| Formula | Space group | Case | measured | Theory | Remark | Result |
|---|---|---|---|---|---|---|
| Ba6Se3TeS2 | C2/m | -3% biaxial strain in the (001) plane, other dimensions held | - | DFT (PBEsol) | - | lowest optical phonon at the zone centre (negative if imaginary) 45.29 cm⁻¹; mean electronic relative permittivity 5.754; long-wavelength refractive index (mean over directions) 2.399 |
| V10Si6C | P-31m | - | - | hybrid DFT (HSE06) | - | density of states within about 0.4 eV of the Fermi level 0.492 states/eV per atom |
| ZnS (zinc monosulfide) | P6_3mc | - | - | DFT (r2SCAN) | - | mean longitudinal polar phonon 42 meV |
| C20H32Cl2MnN4O12 | P-1 | - | - | r²SCAN+rVV10 shifted to the HSE06 gap | - | refractive index at long wavelengths 1.78; electronic permittivity 3.18; refractive index at 589 nm 1.86; birefringence at long wavelengths 0.588; birefringence at 589 nm 0.723; onset of direct absorption at 1 per μm 2.83 eV |
| Sr3WO6 | R-3 | Nd on Sr's site, in the growth that favours it most | - | r²SCAN with HSE06 band edges | further charges may be stable | formation energy with Fermi level in mid gap -0.85 eV |
| Cu2RbIBr2 | P2_1/m | - | - | r²SCAN+rVV10 | - | electrons per atom (filled shells, Rb 4p) 6.0; band centre from the valence band top (filled shells, Rb 4p) -10.77 eV; electrons per atom (filled shells, Cu 3d) 9.9; band centre from the valence band top (filled shells, Cu 3d) -1.33 eV; electrons per atom (filled shells, I 5p) 5.4; band centre from the valence band top (filled shells, I 5p) -3.45 eV |
| BeHgTe2 | Pna2_1 | at 300 K | - | r²SCAN+rVV10 | - | cubic forces at classical thermal displacements percent of harmonic 22; four phonon percent of heat carrying phonons scattering 20; tunnelling percent of conductivity 6 |
| WYN3 | Ama2 | - | - | DFT (r2SCAN) | - | strongest Raman line 109 cm-1; strongest Raman line percent of area 19; strongest Raman line efficiency 990 ×10⁻⁹ per cm per sr; total Raman efficiency 5300 ×10⁻⁹ per cm per sr; mean electronic permittivity 6.74 |
| HfW2N2 | Immm | - | - | r²SCAN+rVV10 | - | volume 11.9 Å³/atom |
| NpY3Rb3Te8 | R-3m | - | - | r²SCAN+rVV10 | - | electron mass (in the ab plane) 2.4 m_e |
| α-dilanthanum trisulfide | - | - | formation enthalpy = -1287 kJ/mol, or -2.668 eV/atom (orthorhombic) | r²SCAN+rVV10 | - | energy of formation -2.54 eV/atom |
| LiAuF4 (lithium tetrafluoroaurate) | C2/c | Eu on the Li site (Eu_Li) | - | r²SCAN with HSE06 band edges | - | transition level above valence band (+2/+1) 1.67 eV; transition level below conduction band (+2/+1) 2.67 eV |
| LiNbFe2P2 | Pmma | - | - | DFT (r2SCAN) | - | shear modulus 75 GPa; Young's modulus 191 GPa |
| CuCo2Fe3(PO4)6 | P1 | - | - | r²SCAN+U | - | spin polarisation of current 100 % |
| amorphous SiO2–P2O5 (85.1 mol% SiO2, 14.9 mol% P2O5) | - | - | - | DFT (r2SCAN) | a learned potential made the glass | static dielectric constant 4.193 |
| ZnPtY2 | Fm-3m | - | - | DFT (r2SCAN) | - | absorption of a small sphere in water (400 to 700 nm) 26 μm²/μm³; absorption of a small sphere in water (700 to 1350 nm) 7.6 μm²/μm³ |
| BeSiP2 | I-42d | interstitial P, in the growth that favours it most | - | r²SCAN with HSE06 band edges | further charges may be stable | formation energy with Fermi level at valence band top (charge +3) 3.44 eV; formation energy with Fermi level at valence band top (charge +2) 3.12 eV; formation energy with Fermi level at valence band top (charge +1) 2.95 eV; formation energy with Fermi level at valence band top (charge 0) 4.30 eV; formation energy with Fermi level at valence band top (charge -1) 5.52 eV |
| Ir3Co2Ca2B4 | Fmmm | - | - | DFT (r2SCAN) | - | elastic constant (C11) 359 GPa; elastic constant (C12) 92.0 GPa; elastic constant (C13) 103 GPa; elastic constant (C22) 313 GPa; elastic constant (C23) 125 GPa; elastic constant (C33) 379 GPa |
| CuAu3 | Pmmn | +0.8% biaxial strain in the (001) plane | - | DFT (r2SCAN) | - | longest distance from Cu to its first shell of neighbours 2.878 Å; strain normal to the (001) plane -0.973 % |
| Ca2SrSb2 | P-3m1 | - | - | r²SCAN+rVV10 | - | elastic constant (C11) 62.1 GPa; elastic constant (C12) 27.6 GPa; elastic constant (C13) 24.2 GPa; elastic constant (C33) 39.2 GPa; elastic constant (C44) 26.7 GPa; elastic constant (C14) -1.3 GPa |
| Pt12Mn3Mg | P4/mmm | - | - | DFT (r2SCAN) | - | field gradient Vzz (Mg) 0.05 ×10²¹ V/m²; field gradient's asymmetry (Mg) 0.00; quadrupole coupling size (Mg) 0.263 MHz; highest NQR line (Mg) 0.079 MHz |
| GaIn3NSb3 | Pm | - | - | PET-MAD-S 1.6 (machine-learned potential) | - | shear modulus (Hill average) 23.03 GPa; Young's modulus (Hill average) 60.30 GPa; Poisson's ratio (Hill average) 0.309; longitudinal speed of sound in a polycrystal 3.729 km/s; transverse speed of sound in a polycrystal 1.960 km/s; elastic Debye temperature 216.3 K |
| FePS | P2_1/c | n-type conduction | - | r²SCAN + spin-orbit coupling | The undoped crystal's own electrons and holes change the coefficient by 10 μV/K or more up to 10¹⁸ per cm³ at 600 K and up to 10²⁰ at 900 K, and the second set's often at heavier doping and lower temperature too. Those values hang on the gap, and on giving electrons and holes the same relaxation time. r2SCAN usually makes a gap too narrow | Seebeck coefficient at 300 K (doping 1e+18 per cm³) -593 μV/K; Seebeck coefficient at 300 K (doping 1e+19 per cm³) -395 μV/K; Seebeck coefficient at 300 K (doping 1e+20 per cm³) -205 μV/K; Seebeck coefficient at 300 K (doping 1e+21 per cm³) -67 μV/K |
| InPO3 | P-42_1c | - | - | r²SCAN+rVV10 | - | energy above hull 182 meV/atom; cohesive energy 4.87 eV/atom; density 4.11 g/cm³ |
| Sn2AuRhLa | P4/nmm | - | - | DFT (r2SCAN) | - | interband ε2 (3 eV) 8.8; interband ε2 (5 eV) 7.3 |
| NiSi2(110) [Fm-3m] deposited on Mg3Nb6O11(11-20) [P-3m1] | - | - | - | r²SCAN+rVV10 | this method failed a lab check: work of separation | work of separation 1.17 J/m² |
| GeNF | Cmc2_1 | - | - | r²SCAN + spin-orbit coupling | - | valence spin splitting 0.00 meV; conduction spin splitting 0.00 meV |
| Au4SrS3 | I4/m | - | - | DFT (r2SCAN) | - | energy of formation -0.61 eV/atom |
| CdRuTeO6 | P-31c | - | - | DFT (r2SCAN) | - | field gradient Vzz (Cd) 2.84 ×10²¹ V/m²; field gradient's asymmetry (Cd) 0.97; field gradient Vzz (Ru) 14.3 ×10²¹ V/m²; field gradient's asymmetry (Ru) 0.03; quadrupole coupling size (Ru) 159 MHz; highest NQR line (Ru) 47.6 MHz |
| Al2Cs2SeS3 | Pm | - | - | DFT (r2SCAN) | - | mean electronic relative permittivity 3.092; long-wavelength refractive index (mean over directions) 1.758 |
| Ga2Mg2S5 | P-3m1 | -2% biaxial strain in the (0001) plane | - | HSE06+D3 | - | strain normal to the (0001) plane 1.067 % |
| SnNpNa2O6 | P2_1/c | - | - | DFT (r2SCAN) | - | energy above hull 29 meV/atom; cohesive energy 5.09 eV/atom; density 6.51 g/cm³; formation energy with spin-orbit coupling -2.433 eV/atom |